Computed values

vdW-DF2 run on YSc2SnC in P4/mmm finished: cell volume (5 atoms) = 107.1 Å³
r²SCAN run on Th3Se4 in I-43d finished: cell volume = 698.0 Å³, number of formula units Z = 4